Calculated properties

a vertical PtSe₂/TiNBr heterostructure of monolayers was studied in r²SCAN+rVV10 with HSE06 band edges (remark: this method failed a lab check: barrier for holes), where its hole barrier from the lower sheet into the upper equals -1.098 eV.
Within r²SCAN+rVV10 with HSE06 band edges, MoO3 on Cu2WS4 (remark: unreliable, as it has next to no gap; this method failed a lab check: barrier for holes) is found to have a hole barrier from the lower sheet into the upper of 1.98 eV.
Within r²SCAN+rVV10 with HSE06 band edges, a vertical LaOI/MgAl₂S₄ heterostructure of monolayers (remark: this method failed a lab check: barrier for holes) is found to have a hole barrier from the lower sheet into the upper of 1.04 eV.
a vertical SnS₂/WSe₂ heterostructure of monolayers was studied in r²SCAN+rVV10 with HSE06 band edges (remark: this method failed a lab check: barrier for holes), where its hole barrier from the lower sheet into the upper equals 2.087 eV.